Calculated properties

Compound  Space group  Case  Functional  Result
ZrCoGa  P-62m, hexagonal  -  DFT-r2SCAN  root-mean-square displacement of Zr along one axis at 298 K 0.069 angstrom; root-mean-square displacement of Co along one axis at 298 K 0.072 angstrom; root-mean-square displacement of Ga along one axis at 298 K 0.075 angstrom
KNaAuP  P21/m, monoclinic  -  r2SCAN+rVV10  theoretical smallest direct band-gap energy Eg,dir 1.01 eV; theoretical Eg (with SOC) 0.72 eV
GeSiSe3  C2/m, monoclinic  -  r2SCAN+rVV10  energy above the ground-state hull 63 meV per atom; E_coh per atom 3.73 eV/atom; calculated density 4.45 g/cm³
CaGaO(BO3)  Ccc2, orthorhombic  boron monovacancy  r2SCAN with HSE06 band edges  zero-phonon transition energy for hole capture by the q = -1 defect 3.06 eV; classical hole capture barrier (q = -1) 0.26 eV